DFT results

Crystal & Space group & Case & Method & Remark & Result & measured \\
\hline
Tl3BiSe4 & I4/mmm & - & PET-MAD-S 1.6 (machine-learned potential) & - & lowest zone-center optical phonon frequency (negative if imaginary) -67.95 1/cm & - \\
SrLi2SiTe4 & I-42m & - & PBEsol+D3(BJ) & - & lowest zone-center optical phonon frequency (negative if imaginary) 44.99 1/cm & - \\
Zn2Hg2SeTe3 & P3m1 & -2.4% biaxial strain in the (10-10) plane & SG4 & - & lowest zone-center optical phonon frequency (negative if imaginary) 15.89 1/cm & - \\
NbZn2Tl & P4/mmm & - & PET-MAD-S 1.6 (machine-learned potential) & - & lowest zone-center optical phonon frequency (negative if imaginary) 99.34 1/cm & - \\
Ca2 S4 Te1 Zn3 & R3m & - & DFT (PBEsol) & - & lowest zone-center optical phonon frequency (negative if imaginary) -34.19 1/cm & - \\
vanadium boride VB & Pnma & - & DFT (r2SCAN) & - & lowest zone-center optical phonon frequency (negative if imaginary) 272.1 1/cm & - \\
As4 B3 In2 Sb1 & Cm & - & MACE-MPA-0 (machine-learned potential) & - & lowest zone-center optical phonon frequency (negative if imaginary) 37.80 1/cm & - \\
gadolinium copper oxide GdCuO2 & P6_3/mmc & - & DFT (r2SCAN) & - & lowest zone-center optical phonon frequency (negative if imaginary) 29.01 1/cm & - \\
Ru-Sn compound RuSn2 & I4/mcm & -1% (110) biaxial strain & DFT (PBEsol) & - & lowest zone-center optical phonon frequency (negative if imaginary) 65.12 1/cm & - \\
Ir4P4Te3S & R3 & +3% biaxial strain in the (0001) plane, other dimensions held & hybrid DFT (HSE06) & - & lowest zone-center optical phonon frequency (negative if imaginary) 96.91 1/cm & - \\
tantalum arsenide TaAs2 & P4/nmm & - & DFT (PBEsol) & - & lowest zone-center optical phonon frequency (negative if imaginary) 100.7 1/cm & - \\
La-Cu-Al compound LaCu3Al2 & P6/mmm & - & hybrid DFT (HSE06) & - & lowest zone-center optical phonon frequency (negative if imaginary) 44.04 1/cm & - \\
TiZrTa2N4 & Pmm2 & - & DFT (PBEsol) & - & lowest zone-center optical phonon frequency (negative if imaginary) 133.5 1/cm; electron-phonon coupling constant λ 0.381; 300 K electron mean free path 6.601 nm & - \\
titanium oxide Ti6O & P-31m & [11-20] axis strained uniaxially by -1% & DFT (r2SCAN) & - & lowest zone-center optical phonon frequency (negative if imaginary) 153.0 1/cm & - \\
Cl6 In1 P1 & P312 & - & BEEF-vdW & - & lowest zone-center optical phonon frequency (negative if imaginary) -88.74 1/cm & - \\
WNi6Zn & P4/mmm & - & DFT (PBEsol) & - & lowest zone-center optical phonon frequency (negative if imaginary) 136.5 1/cm & - \\
Hf-Mn compound Hf4Mn & I4/m & using the Ta4Mn cell parameters & PET-OMat-S (machine-learned potential) & - & lowest zone-center optical phonon frequency (negative if imaginary) 40.65 1/cm & - \\
NiSi2 & Fm-3m & +0.75% biaxial strain in the (110) plane & DFT (PBEsol) & - & lowest zone-center optical phonon frequency (negative if imaginary) 299.5 1/cm & - \\
As1 O5 V1 & P4/nmm & - & HSE06+D3 & doubtful: two programs disagree under rVV10 & lowest zone-center optical phonon frequency (negative if imaginary) -57.82 1/cm & - \\
calcium tin sulfide CaSnS2 & P4/mmm & using the CaSnSe2 cell parameters & DFT-LDA & - & lowest zone-center optical phonon frequency (negative if imaginary) -89.62 1/cm & - \\
H4 I1 N1 & Imm2 & using the NH4At cell parameters & r2SCAN+D3(BJ)-ATM & - & lowest zone-center optical phonon frequency (negative if imaginary) -111.6 1/cm; ⟨ε_∞⟩ 2.728; directionally averaged long-wavelength refractive index 1.652 & unstrained H4 I1 N1 (Fm-3m): refractive index = 1.703 (single crystal, at 589 nm, 298 K) \\
Sr-Zn-Bi compound Sr2ZnBi2 & Cmc2_1 & - & DFT (r2SCAN) & - & lowest zone-center optical phonon frequency (negative if imaginary) 46.57 1/cm & - \\
As1 Cu1 N2 & I-42d & - & PET-OMAD-S (machine-learned potential) & - & lowest zone-center optical phonon frequency (negative if imaginary) 90.23 1/cm; directionally averaged lattice thermal conductivity κ_L at 300 K 6.119 W/mK; lattice thermal conductivity κ_⊥ (normal to c) at 300 K 5.574 W/mK; lattice contribution to the c-axis thermal conductivity at 300 K 7.209 W/mK; average κ_L at 300 K (isotopically pure) 6.150 W/mK & - \\
copper palladium phosphide CuPdP & F-43m & - & HSE12s & - & lowest zone-center optical phonon frequency (negative if imaginary) 145.4 1/cm & - \\
potassium indium niobium oxide K3InNb2O8 & P-3m1 & - & DFT (r2SCAN) & - & lowest zone-center optical phonon frequency (negative if imaginary) 16.79 1/cm; ⟨ε_∞⟩ 3.119; directionally averaged long-wavelength refractive index 1.766 & - \\
hafnium vanadium nitride HfV2N & P4/nmm & - & hybrid DFT (HSE06) & - & lowest zone-center optical phonon frequency (negative if imaginary) -126.9 1/cm & - \\
LaLiSTe & R-3m & - & HSE12s & - & lowest zone-center optical phonon frequency (negative if imaginary) 53.72 1/cm & - \\
Br & R-3m & - & HSE06+D3 & - & lowest zone-center optical phonon frequency (negative if imaginary) 14.82 1/cm & - \\
iridium silicide Ir2Si & Fm-3m & - & PET-OMat-S (machine-learned potential) & - & lowest zone-center optical phonon frequency (negative if imaginary) 136.1 1/cm & - \\
high-temperature hexagonal BaAl2O4 & - & - & DFT (PBEsol) & - & lowest zone-center optical phonon frequency (negative if imaginary) 32.59 1/cm & - \\
As3 Sb1 Sn2 Zn2 & C2 & -0.8% (001) biaxial strain & DFT (r2SCAN) & - & lowest zone-center optical phonon frequency (negative if imaginary) 59.22 1/cm & - \\
magnesium mercury oxide Mg2HgO3 & I4/mmm & - & DFT (PBEsol) & doubtful & lowest zone-center optical phonon frequency (negative if imaginary) 83.95 1/cm & - \\